First-principles data

r2SCAN with spin–orbit coupling predicts that conduction electrons in Li16Ta2ON8 (space group R-3, #148) has a highest power factor over relaxation time (300 K) of 12 ×10¹⁰ W/(m K² s), a highest power factor over relaxation time (600 K) of 27 ×10¹⁰ W/(m K² s) and a highest power factor over relaxation time (900 K) of 37 ×10¹⁰ W/(m K² s).
DFT-r2SCAN predicts that La2WO6 (space group P2_12_12_1, #19) has a r2SCAN gap without the coupling of 3.66 eV.
DFT-r2SCAN predicts that CaY3Co (space group C2/m) has a quadrupole coupling size (Co) of 29.0 MHz and a highest NQR line (Co) of 5.89 MHz.
DFT-HSE06 gives B on Si's site in β-Si3N4 (space group P63/m) a net spin moment (charge 0) of 1 μB and a net spin moment (charge -1) of 0 μB.
DFT-r2SCAN predicts that Ba6Ir2Au (space group P-31m, #162) has an electrons outside the atoms per formula unit of 0.13.
DFT-HSE06 predicts that Sr3MgTc2O9 (space group P-3m1, #164) has a computed band gap of 1.35 eV.
DFT-r2SCAN predicts that ScMg2Rh2(001) surface (space group I4/mmm, #139) has a surface energy of 0.59 J/m2.
DFT-r2SCAN predicts that Ti4CoSn (space group P4/mcc, #124) has a quadrupole coupling size (Co) of 18.3 MHz, a highest NQR line (Co) of 3.92 MHz, a field gradient Vzz (Sn) of 14.1 ×10²¹ V/m² and a field gradient's asymmetry (Sn) of 0.00.
DFT-r2SCAN predicts that Cs2PaW3O12 (space group R-3m, #166) has a formation energy of -2.65 eV/atom.
DFT-r2SCAN gives Ti2SbS (space group R3m, #160) a field gradient Vzz (Sb) of -9.57 ×10²¹ V/m², a field gradient's asymmetry (Sb) of 0.00, a quadrupole coupling size (Sb) of 126 MHz, a highest NQR line (Sb) of 37.7 MHz, a field gradient Vzz (S) of -0.85 ×10²¹ V/m² and a field gradient's asymmetry (S) of 0.00.
r2SCAN+rVV10 shifted to the HSE06 gap predicts that SnN2F4 (space group P-1, #2) has an onset of direct absorption at 1 per μm of 6.52 eV, a computed onset above band gap of 0.50 eV, an onset of direct absorption at 10 per μm of 7.44 eV, a direct absorption at 589 nm of 0.00 per μm and an efficiency of an ideal solar cell 0.5 μm thick by direct absorption of 0.0 %.
r2SCAN and HSE06 predicts that LiLa2RuO6 (space group P2_1/c, #14) has a static dielectric constant of 25.0.